DFT results

With BEEF-vdW, we obtain for PtAgCu₆ intermetallic in P4/mmm a conventional cell volume of 108.6 Å³, a number of formula units Z of 1 and a volume per atom of 13.57 Å³.
Calculations on Si₃GeP₄SeO in P1 with MACE-MPA-0 (machine-learned potential) yield a unit cell volume (Z = 1) of 203.0 Å³ and a volume per atom of 20.30 Å³.